Task: estimate the r²SCAN result for NbTaSnO6 (space group Cm, No. 8).
Answer: effective electron mass in the b direction 0.62 mₑ, m_n* at 12° to the bc-plane normal 1.4 mₑ and effective electron mass at 12° to the c direction 6.8 mₑ

Task: estimate the MACE-MPA-0 (machine-learned potential) result for InCuLi2 (space group F-43m, No. 216) (remark: without LO-TO splitting).
Answer: top zone-centre optical mode 373 cm-1

Q: What does r²SCAN give for K3YB2O6 (space group Pnnm, No. 58)?
A: The phonon contribution to the Helmholtz free energy (T = 50 K) is 78 meV atom⁻¹, the phonon contribution to the Helmholtz free energy (T = 100 K) is 75 meV atom⁻¹, the phonon contribution to the Helmholtz free energy (T = 200 K) is 63 meV atom⁻¹, the phonon contribution to the Helmholtz free energy (T = 298 K) is 44 meV atom⁻¹, the phonon contribution to the Helmholtz free energy (T = 600 K) is -50 meV atom⁻¹ and the phonon contribution to the Helmholtz free energy (T = 1000 K) is -228 meV atom⁻¹.

Task: estimate the r²SCAN result for Mn2InCr3Se8 (space group R-3m).
Answer: heat capacity per unit mass at constant volume and 298 K 0.325 J/g·K

Task: estimate the HSE06 result for BaTeO4 (space group Pbcn).
Answer: calculated energy gap 4.22 eV

Task: estimate the r2SCAN+U result for RaNiAtO6 (space group C2).
Answer: formation energy from the elements -1.17 eV/atom

Q: What does r2SCAN+rVV10 give for Tl3Ac2BiS6 (space group C2/m)?
A: The electron density-of-states effective mass is 0.33 mₑ, the effective density of states in the conduction band at 300 K is 4.9e+18 cm^-3, the energy distance from the lowest conduction band to the next is 0.75 eV, the hole effective mass m_h* is 0.64 mₑ, the m_dh* is 0.63 mₑ and the effective density of states at the valence band edge at 300 K is 1.3e+19 cm^-3.

Task: estimate the LDA result for Pt3CdMgSi (space group R3m, No. 160).
Answer: density of electronic states g(E) within roughly 0.2 eV on either side of the Fermi level 0.210 states/eV per atom

Task: estimate the HSE06 result for a complex of a H interstitial and Au on a lattice site in Si (remark: shallow levels aren't counted).
Answer: max. stable charge state 1 e and minimum stable defect charge q -2 e

Q: What does HSE06+D3(BJ) give for ordered ScSi0.5Ge0.5Se3 (space group R3, No. 146) (-3% biaxial strain in the (0001) plane)?
A: The calculated energy gap is 1.51 eV.

Task: estimate the r²SCAN result for 2H-CuYO2 (space group P63/mmc, No. 194).
Answer: average volume per atom 15.3 A^3/atom

Task: estimate the r²SCAN result for the 193Ir Mössbauer parameters of Ir12HfSc3 (space group P4/mmm, No. 123).
Answer: mean isomer shift δ with respect to metallic iridium 0.63 mm/s

Q: What does r²SCAN give for Sn4PtRuCa2 (space group Amm2, No. 38)?
A: The Drude plasma frequency is 3.66 eV, the root-mean-square Fermi velocity is 5.62 ×10⁵ m/s, the interconnect figure of merit ρλ is 22.4 ×10⁻¹⁶ Ω m², the minimum plasma frequency is 3.16 eV, the maximum plasma frequency is 4.42 eV and the best-axis ρλ is 15.3 ×10⁻¹⁶ Ω m².

Q: What does HSE06 give for ordered Ti0.5Zr0.5NbSi (space group I4mm, No. 107)?
A: The density of electronic states g(E) within roughly 0.2 eV on either side of the Fermi level is 0.421 states/eV per atom.

Task: estimate the r2SCAN+rVV10 with HSE06 band edges result for a N atom occupying a S lattice site in CuSbS3 (space group R-3, No. 148) (in the growth that favours it most).
Answer: defect formation energy E^f for a mid-gap Fermi level 3.65 eV

Q: What does rVV10 give for a sheet of MnGeTe3 (space group R-3) (1 layer)?
A: The cleaving energy is 0.44 J m⁻².

Q: What does r²SCAN give for the 193Ir Mössbauer spectrum of Mg3Ir2Si3 (space group Pnma)?
A: The iridium isomer shift referenced to metallic iridium is 1.23 mm/s.

Task: estimate the r2SCAN + SOC result for positive charge carriers (holes) in AlInCaF6 (space group P312, No. 149).
Answer: maximum power factor divided by relaxation time at 300 K 13 ×10¹⁰ W/(m K² s), maximum power factor divided by relaxation time at 600 K 24 ×10¹⁰ W/(m K² s) and maximum power factor divided by relaxation time at 900 K 25 ×10¹⁰ W/(m K² s)

Task: estimate the r2SCAN+rVV10 result for CsPTeSe3 (space group C2/m, No. 12).
Answer: nearest-neighbour P–Se distance 2.13 Å, nearest-neighbour Te–Se distance 2.79 Å and nearest-neighbour Cs–Se distance 3.69 Å

Q: What does r²SCAN give for CaK4Si3O9 (space group Ama2, No. 40)?
A: The electron density-of-states effective mass is 0.49 mₑ, the effective density of states in the conduction band at 300 K is 8.5e+18 cm^-3, the energy distance from the lowest conduction band to the next is 1.16 eV, the hole effective mass m_h* is 23 mₑ, the m_dh* is 16 mₑ and the effective density of states at the valence band edge at 300 K is 1.6e+21 cm^-3.

Q: What does HSE06 give for ordered GaSbTe2.5Se0.5 (space group P1, No. 1) (on the lattice of Ga2Al2Te5Se)?
A: The mean nearest-neighbor separation is 2.600 Å and the average of the 4 shortest interatomic distances from the Sb site is 2.885 Å.

Q: What does r2SCAN+U give for pyrochlore V2Er2O7 (remark: 4f levels left out)?
A: The energy above the convex hull is 37 meV atom⁻¹, the theoretical density is 7.43 g/cm3 and the net non-4f magnetic moment is 2 μB per formula unit.

Task: estimate the r2SCAN+rVV10 result for an excess electron self-trapped as a small polaron in ordered CdTe0.75Se0.25 (space group R3m, No. 160) (remark: no self-trapped carrier was found).
Answer: stabilisation energy of the self-trapped state 0.00 eV

Task: estimate the rVV10 result for ordered HfS1.5Te0.5 (space group P3m1, No. 156) (on the lattice of Pt2S3Te).
Answer: C33 169.5 GPa, C44 60.53 GPa and Hill-averaged Poisson ratio 0.323

Task: estimate the r²SCAN result for ZnP4O11 (space group P-1, No. 2).
Answer: ratio of bulk to shear moduli (K/G) 1.09, longitudinal sound velocity v_L 5.14 km/s, speed of sound (transverse waves) 3.30 km/s, Debye velocity 3.63 km/s, Debye temperature 466 K and minimum lattice thermal conductivity 1.2 W/(m K)

Task: estimate the PBE0 result for a Mg atom occupying an In lattice site in bixbyite In2O3 (remark: the host may rearrange around Mg_In(+1)).
Answer: (0/+) donor level above the valence band 0.74 eV

Task: estimate the r²SCAN result for Bi2Ti8Te (space group C2/m, No. 12).
Answer: net spin magnetisation including spin-orbit coupling 1.83 μB per formula unit

Task: estimate the r2SCAN+rVV10 result for InAsSe (space group Pnma, No. 62).
Answer: ratio of bulk to shear moduli (K/G) 1.77, longitudinal sound velocity v_L 2.70 km/s, speed of sound (transverse waves) 1.53 km/s, Debye velocity 1.71 km/s, Debye temperature 170 K and minimum lattice thermal conductivity 0.36 W/(m K)

Task: estimate the r2SCAN+rVV10 result for ordered W0.75Mo0.25Te0.5Se1.5 (space group P3m1, No. 156).
Answer: formation energy from the elements -0.49 eV/atom

Task: estimate the r²SCAN result for Hf2TiPt4Sb4 (space group I-42m) (at 300 K).
Answer: third-order force as a percentage of the second-order force for classical thermal displacements 15, percent of heat-carrying phonon scattering due to four-phonon processes 3 and percentage of κ_lat carried by phonon coherences 1

Task: estimate the r²SCAN result for IrCuS2 (space group P21/m, No. 11).
Answer: ratio of bulk to shear moduli (K/G) 3.22, longitudinal sound velocity v_L 4.56 km/s, speed of sound (transverse waves) 2.14 km/s, Debye velocity 2.41 km/s, Debye temperature 272 K and minimum lattice thermal conductivity 0.71 W/(m K)

Task: estimate the TPSS result for Ni3S (space group C2/m, No. 12) (at 15 GPa).
Answer: calculated energy gap 0.00 eV